| crystal | symmetry | functional | result |
|---|---|---|---|
| Ge3C | P-4m2 | GFN1-xTB (tight binding) | volume of the conventional unit cell 73.12 Å³; number of formula units Z 1 |
| AlP2Sb | Cm, monoclinic | DFT (PBEsol) | unit-cell volume (16 atoms) 384.2 Å³; volume per atom 24.01 Å³ |
| Mg2Co3Ga4 | Fmmm | r2SCAN meta-GGA | volume of the conventional unit cell 530.6 Å³; number of atoms in the cell 36; volume per atom 14.74 Å³ |
| ZrAl2 | I41/amd | r2SCAN meta-GGA | cell volume V (Z = 8) 430.6 Å³; volume per atom 17.94 Å³ |
| Al4AsInP4 | I-4, tetragonal | DFT (PBEsol) | unit cell volume 436.2 Å³; number of atoms in the cell 20 |
| BaFe2PAs | I4mm | SCAN | unit-cell volume (10 atoms) 183.9 Å³; volume per atom 18.39 Å³ |
| Ce-Al compound Ce3Al | Pm-3m, cubic | r2SCAN meta-GGA | volume of the conventional unit cell 106.6 Å³; number of formula units Z 1; volume per atom 26.66 Å³ |
| Ta | Im-3m | PET-MAD-S 1.6 (machine-learned potential) | conventional cell volume 36.26 Å³; number of atoms in the cell 2 |